Calculated properties

Calculations on MoV₂TaP₄ (Pmm2, orthorhombic) with DFT-r2SCAN yield a unit-cell volume of 113.6 Å³ and a number of formula units Z of 1.

With DFT-r2SCAN, we obtain for V₂CrMgO₆ (R3, rhombohedral) a unit cell volume (hexagonal axes) of 294.3 Å³ and a number of formula units Z of 3.

With MACE-MPA-0 (machine-learned potential), we obtain for ordered Ni₂Hf₀.₅Zr₀.₅Si₂ (Cmmm, orthorhombic) a unit cell volume (20 atoms) of 274.0 Å³ and a volume per atom of 13.70 Å³.

With DFT-r2SCAN, we obtain for GeNBr (Pca2₁, orthorhombic) a unit cell volume of 261.5 Å³ and a number of formula units Z of 4.